Computed values

When tetragonal ZrTe4 (No. 124) is calculated with r2SCAN meta-GGA, the phonon mean free path at which the normalized cumulative κL reaches 0.5 (BTE with r2SCAN, T = 300 K) is 52.0 nm and the r2SCAN BTE 4ph share of heat-carrying phonon scattering at T = 300 K is 3.3 %.

When pseudobrookite ferric titanate is calculated with r2SCAN meta-GGA, the phonon mean free path at which the normalized cumulative κL reaches 0.5 (BTE with r2SCAN, T = 300 K) is 72.0 nm and the r2SCAN BTE 4ph share of heat-carrying phonon scattering at T = 300 K is 9.3 %.

We ran r2SCAN meta-GGA on orthorhombic Ca2Al4Si5O18 (No. 66) and found that its phonon mean free path at which the normalized cumulative κL reaches 0.5 (BTE with r2SCAN, T = 300 K) is 67.7 nm and its r2SCAN BTE 4ph share of heat-carrying phonon scattering at T = 300 K is 11.3 %.